First-principles data

PrCuCd [P-62m, no. 189] / r2SCAN / bare conduction-electron plasma energy E_p: 3.66 eV / unscreened plasma energy (minimum over polarisation directions): 3.20 eV / lowest plasmon energy: 11.62 eV / −Re(ε)/Im(ε) at a wavelength of 633 nm: 0.08 / solar absorptance of an opaque sample: 39 % / T_lum (film thickness 10 nm): 25 %